Calculated properties

Calculations on Li (Im-3m) with PBE (remark: doubtful: the k-mesh, or the interpolation on it, may be too coarse) yield a cell volume V (2 atoms) of 40.67 Å³. Calculations on TaMo2 (I4/mmm) with PBE yield a cell volume V of 99.09 Å³ and a number of formula units Z of 2.